1. monoclinic Hf2SnSe5Te (Cm, No. 8), neutral interstitial tin, 27-atom simulation cell, with respect to the elemental phases: PET-MAD-S 1.6+D3(BJ) (machine-learned potential) formation energy 0.28 eV
2. tetragonal Mo5Pt4 intermetallic (I4/mmm, No. 139), neutral platinum vacancy, 27-site supercell, μ_Mo at the Mo-rich limit: SG4 (remark: doubtful: it includes the strain energy of another functional's geometry) formation energy 3.18 eV
3. orthorhombic Pb3ZrTi2O9 (lead zirconium titanium oxide) (Pmm2, No. 25), neutral oxygen vacancy, O-rich regime: r2SCAN+U formation energy 5.22 eV
4. half-Heusler HfNiPb, neutral nickel vacancy, Ni-rich regime: DFT-r2SCAN formation energy 1.89 eV
5. hexagonal Mg6ZnIn2 intermetallic (P-62m, No. 189), neutral indium antisite on the magnesium site (13-fold site), 27-atom simulation cell, with respect to the elemental phases: DFT-PBEsol formation energy 0.25 eV
6. InBi4Te7 (P-3m1), neutral Te-on-Bi antisite (site 1 of 2), 36-atom cell, from the pure elements: SevenNet-l3i5 (machine-learned potential) (remark: doubtful: it includes the strain energy of another functional's geometry) formation energy 0.87 eV
7. A15 Nb3Ga, neutral gallium vacancy, Ga-rich regime: DFT-r2SCAN (remark: ends as Nb on Ga's site beside a vacancy of Nb) formation energy 2.49 eV
8. rhombohedral GaZr4N4 (gallium zirconium nitride) (R3m, No. 160), neutral gallium vacancy, Ga-rich regime: DFT-r2SCAN formation energy 2.34 eV
9. hexagonal MoNi3 intermetallic (P63/mmc, No. 194), neutral molybdenum vacancy, 24-site supercell, μ_Ni at the Ni-rich limit: DFT-r2SCAN formation energy 1.07 eV
10. monoclinic Ra3SnSi3Se (C2/m, No. 12), neutral selenium vacancy, Se-rich regime: r2SCAN+rVV10 formation energy 4.64 eV
11. MnV2TeO7 (P-1), neutral Mn vacancy, Mn-rich: r2SCAN+U formation energy 4.26 eV
12. GaAl3Sb4 (P3m1), neutral Sb-on-Ga antisite, 32-atom cell, from the pure elements: DFT-r2SCAN formation energy 1.83 eV
13. tetragonal Rh8Pd intermetallic (I4/mmm, No. 139), neutral palladium antisite on the rhodium site (next to 2 Pd and 10 Rh), 27-site supercell, μ_Rh at the Rh-rich limit: DFT-HSE06 (remark: doubtful: it includes the strain energy of another functional's geometry) formation energy -0.11 eV
14. monoclinic Ca3Au2Ga7 intermetallic (C2/m, No. 12), neutral interstitial calcium, 36-atom simulation cell, with respect to the elemental phases: PET-OMat-S (machine-learned potential) formation energy 1.31 eV
15. TiSi4C5 (Cm), neutral C vacancy (site 4 of 5), 30-atom cell, from the pure elements: DFT-PBEsol (remark: doubtful) formation energy 2.62 eV
16. rhombohedral Ti3Pd4 intermetallic (R-3, No. 148), neutral palladium vacancy (14-fold site), 28-site supercell, μ_Ti at the Ti-rich limit: PET-OMAD-S (machine-learned potential) formation energy 0.75 eV
17. tetragonal Ca2Au4Ga3Sn intermetallic (P-4m2, No. 115), neutral calcium vacancy, 30-atom simulation cell, with respect to the elemental phases: DFT-PBEsol (remark: doubtful: it relaxed to a cell whose proportions differ from the given one's by over 8%) formation energy 3.18 eV
18. trigonal TbCuAuAs2 (terbium copper gold arsenide) (P3m1, No. 156), neutral terbium vacancy, Tb-rich regime: DFT-r2SCAN formation energy 4.84 eV
19. trigonal Ca2Al2Se5 (calcium aluminum selenide) (P-3m1, No. 164), neutral calcium vacancy, 36-atom simulation cell, with respect to the elemental phases: MACE-MPA-0+D3(BJ) (machine-learned potential) formation energy 6.17 eV
20. tetragonal Zr4CuP (zirconium copper phosphide) (P4/mcc, No. 124), neutral zirconium antisite on the copper site, 24-atom simulation cell, with respect to the elemental phases: optB88-vdW (remark: doubtful: it includes the strain energy of another functional's geometry) formation energy 1.13 eV
21. orthorhombic ordered Cd0.75Zn0.25S0.5Te0.5 (Pmm2, No. 25), neutral sulfur vacancy (next to 4 Cd), 32-atom simulation cell, with respect to the elemental phases: r2SCAN+rVV10 formation energy 3.03 eV
22. Mg3V2O8 (Cmce), neutral Mg vacancy, site 4a at 0 0 0, Mg-rich: DFT-r2SCAN formation energy 9.25 eV
23. PtAs (P-3m1), neutral As vacancy, 36-atom cell, As-rich: N12 (remark: doubtful: it includes the strain energy of another functional's geometry) formation energy 2.79 eV
24. monoclinic Mg2Cd4S3Se3 (P2/m, No. 10), neutral fluorine interstitial, 24-atom simulation cell, with respect to the elemental phases: DFT-r2SCAN formation energy -1.74 eV
25. tetragonal ordered ZrPdAgIn0.5Al0.5 (P-4m2, No. 115), neutral aluminum vacancy, 32-atom simulation cell, with respect to the elemental phases: DFT-PBEsol formation energy 2.88 eV
26. monoclinic Sc4Al3N7 (scandium aluminum nitride) (Cm, No. 8), neutral aluminum vacancy (site 3 of 3), 42-atom simulation cell, with respect to the elemental phases: DFT-r2SCAN formation energy 7.79 eV
27. trigonal Ti3NbAl2C2 (titanium niobium aluminum carbide) (P3m1, No. 156), neutral niobium antisite on the titanium site (site 3 of 3), 32-atom simulation cell, with respect to the elemental phases: DFT-PBEsol formation energy 0.11 eV
28. orthorhombic Ba4In6O13 (barium indium oxide) (Iba2, No. 45), neutral oxygen vacancy, Wyckoff 8c, x = 0.13, y = 0.13, z = 0.5, oxygen-rich: DFT-r2SCAN formation energy 3.16 eV
29. tetragonal Hf2Pd3Ag intermetallic (P4mm, No. 99), neutral carbon interstitial, 24-atom simulation cell, with respect to the elemental phases: DFT-r2SCAN formation energy 1.24 eV
30. monoclinic Mg3In2SnO8 (magnesium indium tin oxide) (Cm, No. 8), neutral oxygen vacancy (site 2 of 8), 28-atom simulation cell, with respect to the elemental phases: DFT-PBEsol formation energy 4.28 eV
31. rhombohedral Ba3Mn2O8 (barium manganese oxide) (R-3m, No. 166), neutral oxygen vacancy, Wyckoff 6c, x = 0, y = 0, z = 0.33, oxygen-rich: r2SCAN+U formation energy 3.18 eV
32. orthorhombic FrRbSb3 (francium rubidium antimonide) (Fmmm, No. 69), neutral rubidium antisite on the francium site, 30-atom simulation cell, with respect to the elemental phases: SCAN+rVV10 (remark: doubtful: it includes the strain energy of another functional's geometry) formation energy 0.11 eV